Computed values

| Compound | Space group | Method | λ_dip (reflectance) [nm] | dip reflectivity R_dip [%] |
|---|---|---|---|---|
| Ir₂Ac₄S | #166 | r²SCAN+rVV10 | 550 | 27 |
| Ca2Zn4GaAl3 | P-4m2 | r²SCAN | 740 | 47 |
| AlNi₆Mn | #123 | r²SCAN | 700 | 57 |
| RbLiTlSe2 | C2/m | r²SCAN+rVV10 | 550 | 15 |
| NbPdPt | Pmmm | r²SCAN | 480 | 53 |
| SrSiH | R-3m | r²SCAN | 440 | 29 |
| Nb₃Te₄ | #176 | r²SCAN+rVV10 | 420 | 37 |
| Zn₃PtBa₄ | #25 | r²SCAN | 440 | 35 |
| SnTi₄C₂P | #187 | r²SCAN | 460 | 44 |
| MgGeP | #166 | r²SCAN | 630 | 25 |
| Ta5Ir4Pd | P4/mmm | r²SCAN | 660 | 43 |
| covellite CuS | #194 | r²SCAN | 660 | 11 |
| Pd₈Ti₂Y | #12 | r²SCAN | 450 | 52 |
| Sn₂Pd₄MgCa | #166 | r²SCAN | 400 | 36 |
| WTiSi | #62 | r²SCAN | 400 | 45 |
| IrNiBa₂ | #160 | r²SCAN+rVV10 | 530 | 41 |
| Zn₂Pt₂MgY | #164 | r²SCAN | 440 | 45 |
| PtRhTa | #44 | r²SCAN | 520 | 50 |
| ZnCaSi | #194 | r²SCAN | 410 | 32 |
| In₃Zn₂Ba₃ | #63 | r²SCAN | 660 | 49 |
| Ru₅Sc₆ | #71 | r²SCAN | 610 | 43 |
| GaRu₂MgSc₄ | #166 | r²SCAN | 710 | 42 |
| Ca3Ag2Sn | P4/mmm | r²SCAN | 460 | 43 |
| SrCaSn3 | Cmcm | r²SCAN | 560 | 42 |